Q: What does r2SCAN+rVV10 shifted to the HSE06 gap give for hexagonal K2Rb4SbAs (P-6m2, hexagonal)?
A: The calculated absorption onset relative to the band gap is 0.24 eV, the photon energy hν at the 10 per micron onset of direct absorption is 1.85 eV, the coefficient of direct absorption for 589 nm light is 34 per μm and the theoretical maximum power conversion efficiency of a 0.5 μm thick solar cell from direct absorption is 17.8 %.

Q: What does r2SCAN+rVV10 shifted to the HSE06 gap give for monoclinic SrTeS3 (P21/m, monoclinic)?
A: The calculated absorption onset relative to the band gap is 0.22 eV, the photon energy hν at the 10 per micron onset of direct absorption is 2.06 eV, the coefficient of direct absorption for 589 nm light is 11 per μm and the theoretical maximum power conversion efficiency of a 0.5 μm thick solar cell from direct absorption is 25.5 %.

Task: estimate the r2SCAN+rVV10 shifted to the HSE06 gap result for tetragonal CaKP (P4/nmm, tetragonal).
Answer: calculated absorption onset relative to the band gap 0.28 eV, photon energy hν at the 10 per micron onset of direct absorption 3.03 eV, coefficient of direct absorption for 589 nm light 0.00 per μm and theoretical maximum power conversion efficiency of a 0.5 μm thick solar cell from direct absorption 7.1 %

Task: estimate the r2SCAN+U+rVV10 shifted to the HSE06 gap result for Tl2HgMnBr6 (P-1).
Answer: calculated absorption onset relative to the band gap 0.55 eV, photon energy hν at the 10 per micron onset of direct absorption 3.08 eV, coefficient of direct absorption for 589 nm light 0.022 per μm and theoretical maximum power conversion efficiency of a 0.5 μm thick solar cell from direct absorption 10.2 %

Q: What does r2SCAN+rVV10 shifted to the HSE06 gap give for orthorhombic SnUTe4 (Cmc21, orthorhombic)?
A: The calculated absorption onset relative to the band gap is 0.31 eV, the photon energy hν at the 10 per micron onset of direct absorption is 1.31 eV, the coefficient of direct absorption for 589 nm light is 22 per μm and the theoretical maximum power conversion efficiency of a 0.5 μm thick solar cell from direct absorption is 22.0 %.

Task: estimate the r2SCAN shifted to the HSE06 gap result for rhombohedral NbScBa2S6 (R-3m, rhombohedral).
Answer: calculated absorption onset relative to the band gap 0.51 eV, photon energy hν at the 10 per micron onset of direct absorption 1.61 eV, coefficient of direct absorption for 589 nm light 40 per μm and theoretical maximum power conversion efficiency of a 0.5 μm thick solar cell from direct absorption 14.6 %

Q: What does r2SCAN+rVV10 shifted to the HSE06 gap give for monoclinic AuBiS2 (Cm, monoclinic)?
A: The calculated absorption onset relative to the band gap is 0.19 eV, the photon energy hν at the 10 per micron onset of direct absorption is 2.16 eV, the coefficient of direct absorption for 589 nm light is 8.1 per μm and the theoretical maximum power conversion efficiency of a 0.5 μm thick solar cell from direct absorption is 24.1 %.

Q: What does r2SCAN shifted to the HSE06 gap give for monoclinic IrAcLiO5 (C2/c, monoclinic)?
A: The calculated absorption onset relative to the band gap is 0.22 eV, the photon energy hν at the 10 per micron onset of direct absorption is 1.86 eV, the coefficient of direct absorption for 589 nm light is 11 per μm and the theoretical maximum power conversion efficiency of a 0.5 μm thick solar cell from direct absorption is 23.3 %.

Q: What does r2SCAN+rVV10 shifted to the HSE06 gap give for monoclinic Au2Cs2P2S6 (C2/m, monoclinic)?
A: The calculated absorption onset relative to the band gap is 0.47 eV, the photon energy hν at the 10 per micron onset of direct absorption is 3.93 eV, the coefficient of direct absorption for 589 nm light is 0.00 per μm and the theoretical maximum power conversion efficiency of a 0.5 μm thick solar cell from direct absorption is 3.7 %.

Q: What does r2SCAN shifted to the HSE06 gap with spin–orbit coupling give for rhombohedral BiTlNaRb (R3m, rhombohedral)?
A: The calculated absorption onset relative to the band gap is 0.28 eV, the photon energy hν at the 10 per micron onset of direct absorption is 0.79 eV, the coefficient of direct absorption for 589 nm light is 51 per μm and the theoretical maximum power conversion efficiency of a 0.5 μm thick solar cell from direct absorption is 0.7 %.

Q: What does r2SCAN+rVV10 shifted to the HSE06 gap give for triclinic La5C2I9 (P-1, triclinic)?
A: The calculated absorption onset relative to the band gap is 0.09 eV, the photon energy hν at the 10 per micron onset of direct absorption is 2.40 eV, the coefficient of direct absorption for 589 nm light is 1.2 per μm and the theoretical maximum power conversion efficiency of a 0.5 μm thick solar cell from direct absorption is 19.9 %.

Task: estimate the r2SCAN+U shifted to the HSE06 gap result for trigonal V2NiBiO8 (P-3m1, trigonal).
Answer: calculated absorption onset relative to the band gap 1.18 eV, photon energy hν at the 10 per micron onset of direct absorption 2.44 eV, coefficient of direct absorption for 589 nm light 0.88 per μm and theoretical maximum power conversion efficiency of a 0.5 μm thick solar cell from direct absorption 7.5 %

Task: estimate the r2SCAN+rVV10 shifted to the HSE06 gap result for orthorhombic ordered CdSe0.75S0.25 (Pmn21, orthorhombic).
Answer: calculated absorption onset relative to the band gap 0.04 eV, photon energy hν at the 10 per micron onset of direct absorption 3.15 eV, coefficient of direct absorption for 589 nm light 4.6 per μm and theoretical maximum power conversion efficiency of a 0.5 μm thick solar cell from direct absorption 26.9 %

Q: What does r2SCAN shifted to the HSE06 gap give for orthorhombic Bi2Rh2NbSc (Pmn21, orthorhombic)?
A: The calculated absorption onset relative to the band gap is 0.59 eV, the photon energy hν at the 10 per micron onset of direct absorption is 1.81 eV, the coefficient of direct absorption for 589 nm light is 34 per μm and the theoretical maximum power conversion efficiency of a 0.5 μm thick solar cell from direct absorption is 17.4 %.

Task: estimate the r2SCAN+U+rVV10 shifted to the HSE06 gap result for trigonal VCaTlCl6 (P312, trigonal).
Answer: calculated absorption onset relative to the band gap 0.26 eV, photon energy hν at the 10 per micron onset of direct absorption 4.30 eV, coefficient of direct absorption for 589 nm light 0.00 per μm and theoretical maximum power conversion efficiency of a 0.5 μm thick solar cell from direct absorption 4.8 %

Q: What does r2SCAN shifted to the HSE06 gap give for orthorhombic NpH3 (Cmc21, orthorhombic)?
A: The calculated absorption onset relative to the band gap is 0.05 eV, the photon energy hν at the 10 per micron onset of direct absorption is 1.74 eV, the coefficient of direct absorption for 589 nm light is 21 per μm and the theoretical maximum power conversion efficiency of a 0.5 μm thick solar cell from direct absorption is 31.5 %.

Task: estimate the r2SCAN+U shifted to the HSE06 gap result for Cu2Cr2O7 (Fdd2).
Answer: calculated absorption onset relative to the band gap 0.18 eV, photon energy hν at the 10 per micron onset of direct absorption 2.24 eV, coefficient of direct absorption for 589 nm light 0.00 per μm and theoretical maximum power conversion efficiency of a 0.5 μm thick solar cell from direct absorption 16.0 %

Q: What does r2SCAN+U shifted to the HSE06 gap give for BaYCo4O7 (Cmc21)?
A: The calculated absorption onset relative to the band gap is 0.03 eV, the photon energy hν at the 10 per micron onset of direct absorption is 2.47 eV, the coefficient of direct absorption for 589 nm light is 0.00 per μm and the theoretical maximum power conversion efficiency of a 0.5 μm thick solar cell from direct absorption is 17.6 %.

Task: estimate the r2SCAN shifted to the HSE06 gap result for tetragonal IrCs3F7 (P4/mbm, tetragonal).
Answer: calculated absorption onset relative to the band gap 3.16 eV, photon energy hν at the 10 per micron onset of direct absorption 5.85 eV, coefficient of direct absorption for 589 nm light 0.00 per μm and theoretical maximum power conversion efficiency of a 0.5 μm thick solar cell from direct absorption 0.6 %

Task: estimate the r2SCAN+U shifted to the HSE06 gap result for monoclinic NpNiBaO6 (C2, monoclinic).
Answer: calculated absorption onset relative to the band gap 0.04 eV, photon energy hν at the 10 per micron onset of direct absorption 2.80 eV, coefficient of direct absorption for 589 nm light 0.00 per μm and theoretical maximum power conversion efficiency of a 0.5 μm thick solar cell from direct absorption 12.0 %

Q: What does r2SCAN shifted to the HSE06 gap give for orthorhombic Li5SbSe4 (Immm, orthorhombic)?
A: The calculated absorption onset relative to the band gap is 0.40 eV, the photon energy hν at the 10 per micron onset of direct absorption is 2.74 eV, the coefficient of direct absorption for 589 nm light is 5.3 per μm and the theoretical maximum power conversion efficiency of a 0.5 μm thick solar cell from direct absorption is 18.1 %.

Q: What does r2SCAN shifted to the HSE06 gap give for orthorhombic Sc2SrS4 (Pnma, orthorhombic)?
A: The calculated absorption onset relative to the band gap is 0.58 eV, the photon energy hν at the 10 per micron onset of direct absorption is 3.43 eV, the coefficient of direct absorption for 589 nm light is 0.00 per μm and the theoretical maximum power conversion efficiency of a 0.5 μm thick solar cell from direct absorption is 5.6 %.

Q: What does r2SCAN shifted to the HSE06 gap give for trigonal Zn2Cu2Ca3As4 (P-3m1, trigonal)?
A: The calculated absorption onset relative to the band gap is 1.07 eV, the photon energy hν at the 10 per micron onset of direct absorption is 2.50 eV, the coefficient of direct absorption for 589 nm light is 3.9 per μm and the theoretical maximum power conversion efficiency of a 0.5 μm thick solar cell from direct absorption is 9.7 %.

Q: What does r2SCAN+rVV10 shifted to the HSE06 gap give for monoclinic La4N2S3 (C2/m, monoclinic)?
A: The calculated absorption onset relative to the band gap is 0.70 eV, the photon energy hν at the 10 per micron onset of direct absorption is 3.28 eV, the coefficient of direct absorption for 589 nm light is 0.00 per μm and the theoretical maximum power conversion efficiency of a 0.5 μm thick solar cell from direct absorption is 8.4 %.

Q: What does r2SCAN shifted to the HSE06 gap with spin–orbit coupling give for trigonal TlCdIrH6 (P312, trigonal)?
A: The calculated absorption onset relative to the band gap is 1.49 eV, the photon energy hν at the 10 per micron onset of direct absorption is 3.82 eV, the coefficient of direct absorption for 589 nm light is 0.00 per μm and the theoretical maximum power conversion efficiency of a 0.5 μm thick solar cell from direct absorption is 2.1 %.

Task: estimate the r2SCAN+rVV10 shifted to the HSE06 gap result for triclinic C20H36NiS8 (P-1, triclinic).
Answer: calculated absorption onset relative to the band gap 0.15 eV, photon energy hν at the 10 per micron onset of direct absorption 0.86 eV, coefficient of direct absorption for 589 nm light 0.16 per μm and theoretical maximum power conversion efficiency of a 0.5 μm thick solar cell from direct absorption 10.0 %

Q: What does r2SCAN+rVV10 shifted to the HSE06 gap give for monoclinic ScSr3P3 (P21/c, monoclinic)?
A: The calculated absorption onset relative to the band gap is 0.02 eV, the photon energy hν at the 10 per micron onset of direct absorption is 2.61 eV, the coefficient of direct absorption for 589 nm light is 0.00 per μm and the theoretical maximum power conversion efficiency of a 0.5 μm thick solar cell from direct absorption is 14.9 %.

Q: What does r2SCAN+rVV10 shifted to the HSE06 gap give for Cs2Hg3I8 (Cm)?
A: The calculated absorption onset relative to the band gap is 0.05 eV, the photon energy hν at the 10 per micron onset of direct absorption is 3.17 eV, the coefficient of direct absorption for 589 nm light is 0.00 per μm and the theoretical maximum power conversion efficiency of a 0.5 μm thick solar cell from direct absorption is 9.4 %.

Task: estimate the r2SCAN+rVV10 shifted to the HSE06 gap result for Rb2YBiTe4 (P2/m).
Answer: calculated absorption onset relative to the band gap 0.09 eV, photon energy hν at the 10 per micron onset of direct absorption 2.59 eV, coefficient of direct absorption for 589 nm light 0.00 per μm and theoretical maximum power conversion efficiency of a 0.5 μm thick solar cell from direct absorption 15.9 %

Q: What does r2SCAN+rVV10 shifted to the HSE06 gap give for orthorhombic CuBi2CsS4 (Cmc21, orthorhombic)?
A: The calculated absorption onset relative to the band gap is 0.06 eV, the photon energy hν at the 10 per micron onset of direct absorption is 2.25 eV, the coefficient of direct absorption for 589 nm light is 6.1 per μm and the theoretical maximum power conversion efficiency of a 0.5 μm thick solar cell from direct absorption is 29.0 %.

Q: What does r2SCAN+rVV10 shifted to the HSE06 gap give for KMg4As3 (R-3m)?
A: The calculated absorption onset relative to the band gap is 0.40 eV, the photon energy hν at the 10 per micron onset of direct absorption is 3.07 eV, the coefficient of direct absorption for 589 nm light is 1.4 per μm and the theoretical maximum power conversion efficiency of a 0.5 μm thick solar cell from direct absorption is 21.5 %.

Task: estimate the r2SCAN shifted to the HSE06 gap result for Cs2TiF7 (C2/c).
Answer: calculated absorption onset relative to the band gap 0.00 eV, photon energy hν at the 10 per micron onset of direct absorption 2.03 eV and theoretical maximum power conversion efficiency of a 0.5 μm thick solar cell from direct absorption 19.4 %